Computed values

Task: estimate the PET-OMat-S (machine-learned potential) result for rhombohedral Zr2FeAl3 (R-3m).
Answer: unit cell volume (hexagonal axes, Z = 3) 304.4 Å³ and volume per atom 16.91 Å³

Q: What does PBEsol give for hexagonal Mg3Pt2CuGa3 (P-62m)?
A: The unit-cell volume (Z = 1) is 145.2 Å³.